Calculated properties

Co5MnSe8 in No. 216, evaluated at temperature T = 600 K
functional: DFT-r2SCAN
lattice component of thermal conductivity (κl): 5.8 W/(m K)
κ_lat without phonon-isotope scattering: 5.9 W/(m K)
κ_lat (grain size 100 nm): 3.9 W/(m K)
lattice thermal diffusivity αL: 2.6 mm²/s
isochoric volumetric heat capacity: 2.22 MJ/(m³ K)
heat-capacity-weighted anharmonic linewidth (% of frequency): 1.2

Ti5NbAl4 in No. 123
functional: DFT-r2SCAN
Vzz(Nb): 2.55 ×10²¹ V/m²
Nb quadrupolar asymmetry parameter ηQ: 0.00
Nb quadrupolar coupling magnitude: 19.7 MHz
highest ν_NQR(Nb): 3.28 MHz

Rb2CeSc2S6 in No. 12, evaluated at temperature T = 300 K
functional: r2SCAN+rVV10
3rd-order/2nd-order force ratio in percent for thermal displacements with classical statistics: 19
four-phonon share of heat-carrying phonon scattering in per cent: 7
wave-like tunneling share of κL in percent: 7

Sr4Zn2Ga in R-3m
functional: DFT-r2SCAN
G: 14.7 GPa
Young's modulus E: 36.1 GPa
Poisson's ratio (μ): 0.23
mass density: 3.88 g/cm3
bulk modulus: 22.2 GPa
universal anisotropy index (5G_V/GR + KV/KR − 6): 0.05

Ca5LaS6 in No. 12
functional: DFT-r2SCAN
hyperbolic window width: 0.00 eV
interband ε2 averaged over 800–2500 nm: 0.10

WNi5Rh2 in No. 12
functional: DFT-r2SCAN
bare plasma frequency ωpl: 2.20 eV
RMS Fermi velocity: 1.52 ×10⁵ m/s
resistivity–mean free path product (ρλ): 17.9 ×10⁻¹⁶ Ω m²
lowest Drude plasma frequency: 1.93 eV
ωp,max: 2.58 eV
ρλ along the most favorable axis: 14.4 ×10⁻¹⁶ Ω m²

NaBO2 (sodium metaborate) in No. 122
functional: HSE06+BSE
binding energy of the first direct exciton: 1.064 eV
EX (lowest bright state): 7.313 eV
refractive index at λ = 589 nm from the Bethe–Salpeter equation: 1.695
measured: NaBO2 (R-3c): refractive index = 1.57 (at 589 nm, middle principal value)

4H-silicon carbide in No. 186, complex formed by a beryllium-on-silicon substitution and a gallium-on-silicon substitution
functional: DFT-HSE06
transition level ε(0/−) measured from the VBM: 0.32 eV
transition level ε(0/−) measured down from the CBM: 2.82 eV
transition level ε(−/2−) measured from the VBM: 0.90 eV
transition level ε(−/2−) measured down from the CBM: 2.24 eV
transition level ε(2−/3−) measured from the VBM: 1.75 eV
transition level ε(2−/3−) measured down from the CBM: 1.39 eV

V2FeSi in No. 40
functional: DFT-r2SCAN
ρλ along the worst axis: 30.7 ×10⁻¹⁶ Ω m²

Sn2GeSe3 in No. 156, under biaxial strain of +1.6% in the (11-20) plane
functional: DFT-PBEsol
lowest Γ-point phonon frequency excluding acoustic modes (imaginary reported as negative): 20.39 cm⁻¹

Cs2RbCeF6 in No. 14
functional: r2SCAN+U
site-projected magnetic moment of Ce: 0.93 Bohr magnetons

Cu7Ag in No. 47
functional: DFT-r2SCAN
imaginary part of the interband dielectric function at 0.5 eV: 16
imaginary part of the interband dielectric function at 0.75 eV: 4.0
imaginary part of the interband dielectric function at 1 eV: 1.6
imaginary part of the interband dielectric function at 1.25 eV: 0.77
imaginary part of the interband dielectric function at 1.5 eV: 0.48
imaginary part of the interband dielectric function at 2 eV: 6.9

Li2UHf2S6 in No. 12
functional: DFT-HSE06
calculated bandgap: 0.0 eV

Rb2IrH7 in No. 15
functional: DFT-r2SCAN
first-order pressure coefficient of the electronic gap: 134 meV/GPa
calculated derivative of the band gap with respect to ln V: -1.46 eV
calculated rate of change of the minimum vertical gap with the natural logarithm of volume: -1.47 eV
bulk modulus: 10.9 GPa

VPd14Ga in No. 123
functional: r2SCAN+SOC
V orbital moment for magnetization along the c axis: 0.004 Bohr magnetons

LiBaLaSe3 in No. 63
functional: r2SCAN+rVV10
Vzz(Li): -0.046 ×10²¹ V/m²
Li quadrupolar asymmetry parameter ηQ: 0.27
Li quadrupolar coupling magnitude: 0.044 MHz
highest ν_NQR(Li): 0.023 MHz
Vzz(Ba): -3.71 ×10²¹ V/m²
Ba quadrupolar asymmetry parameter ηQ: 0.51

CrN2 (chromium dinitride) in No. 187
functional: r2SCAN+SOC
remark: The undoped crystal's own electrons and holes change the coefficient by 10 μV/K or more up to 10¹⁸ per cm³ at 600 K and up to 10¹⁹ at 900 K, and the second set's often at heavier doping and lower temperature too. Those values hang on the gap, and on giving electrons and holes the same relaxation time. r2SCAN usually makes a gap too narrow. HSE06 gives these bands a gap of 0.47 eV
intrinsic Seebeck coefficient at 300 K: 283 uV/K
intrinsic Seebeck coefficient at 600 K: 170 uV/K
intrinsic Seebeck coefficient at 900 K: 137 uV/K

Fe3Pt4Zn in No. 47
functional: DFT-r2SCAN
total magnetic moment per atom: 0.0 Bohr magnetons per atom

tetragonal Zr3GeO8(101) with an orthorhombic AuSn4(110) overlayer
functional: r2SCAN+rVV10
shortest nearest-neighbour distance across the interface: 2.23 Å
interfacial dipole energy: 0.918 eV

L12 CrPt3 in No. 221
functional: DFT-PBEsol
mean density of states in a window of roughly ±0.4 eV centred on EF: 1.085 states/eV per atom
spin polarisation in the vicinity of the Fermi level: 58.55 %
maximum atom-resolved spin moment: 2.693 Bohr magnetons
measured: ordered moment = 2.22 μB (for Cr, 300 K, ordered alloy)

Nb3SBr6Cl in No. 156
functional: HSE06, with r2SCAN's spin-orbit correction
calculated energy gap of the photodiode's absorbing layer: 1.61 eV

CaTiSiO5 in C2/c, Li on Ca's site
functional: r2SCAN with HSE06 band edges
free-to-bound emission linewidth at 300 K (electron capture in charge state 0): 0.86 eV

TaxY1−xB2 (x = 0.75) in No. 191, randomly mixed alloy
functional: DFT-r2SCAN
V/N: 10 Å³/atom

α-tantalum hemicarbide in No. 164
functional: PBEsol+SOC
Tc with μ* = 0.10: 0.00 K
Tc with μ* = 0.16: 0.00 K

BaCm2O4 in No. 62
functional: DFT-r2SCAN
oxygen 2p occupation number per atom: 4.9
occupied O 2p band centre relative to the VBM: -2.62 eV

Gd6SeO12 in No. 148
functional: DFT-r2SCAN
splitting between the top valence band and the next same-spin band: 0.00 eV

La3Pt2Ga9 in Immm
functional: DFT-r2SCAN
nearest-neighbour bond length d(Pt–Ga): 2.56 Å
distance between nearest gallium atoms: 2.64 Å
nearest-neighbour bond length d(La–Ga): 3.13 Å

CsErZnTe3 in No. 63
functional: r2SCAN+rVV10
remark: 4f levels left out
E above hull: 0.0 meV per atom
mass density: 5.91 g/cm3
ΔHf (incl. SOC): -1.285 eV/atom
measured: density = 5.916 g/cm³ (orthorhombic, 153 K, calculated from X-ray cell)

BaLa2ZnS5 in No. 140
functional: r2SCAN+SOC
intrinsic a-axis conductivity per unit relaxation time (σa/τ) at T = 900 K: 6.8e-05 ×10¹⁸ per Ω m s
c-axis electrical conductivity per relaxation time σ/τ of the undoped material at 900 K: 3.4e-05 ×10¹⁸ per Ω m s

Fe-P-Zr-Ga glass (21 at.% P, 8 at.% Zr and 6 at.% Ga, balance Fe)
functional: DFT-r2SCAN
remark: a learned potential made the glass
vibrational specific heat (harmonic, T = 500 K): 0.442 kJ/(kg K)
vibrational specific heat (harmonic, T = 600 K): 0.446 kJ/(kg K)

2H-lead iodide, hole-type charge carriers
functional: r2SCAN+SOC
thermopower at 600 K for a doping level of 1e+18 cm⁻³: 670 uV/K
thermopower at 600 K for a doping level of 1e+19 cm⁻³: 474 uV/K
thermopower at 600 K for a doping level of 1e+20 cm⁻³: 292 uV/K
thermopower at 600 K for a doping level of 1e+21 cm⁻³: 143 uV/K

R-3m RbHoSe2(0001) on Fm-3m BaF2(111)
functional: r2SCAN+rVV10 with HSE06 band edges
remark: 4f levels left out
valence band offset ΔEv (positive if lower in BaF2): 5.72 eV
conduction band offset ΔEc (positive if lower in BaF2): -0.553 eV